Simulation summary

With AM05, we obtain for Ga$_2$Ni$_3$W (space group No. 123) a volume of the conventional unit cell (Z = 1) of 72.81 Å³. Calculations on MoRu$_3$Si$_4$ (space group No. 146) with DFT-HSE06 yield a volume of the unit cell (hexagonal axes, Z = 3) of 315.1 Å³ and a volume per atom of 13.13 Å³.